Simulation summary

When inverse spinel NiFe2O4 (space group P4_122) (temperature: 300) is calculated with r²SCAN+U, the four-phonon contribution to the total scattering rate of heat-carrying phonons at room temperature (BTE, r2SCAN+U) is 3.4 % and the mean free path at which the normalized cumulative κ_ph reaches 0.5 at room temperature in r²SCAN+U BTE calculations is 226.7 nm.

We ran r²SCAN+U on LaMoO3 (space group Pnma) (temperature: 300) and found that its four-phonon contribution to the total scattering rate of heat-carrying phonons at room temperature (BTE, r2SCAN+U) is 7.0 % and its mean free path at which the normalized cumulative κ_ph reaches 0.5 at room temperature in r²SCAN+U BTE calculations is 48.2 nm.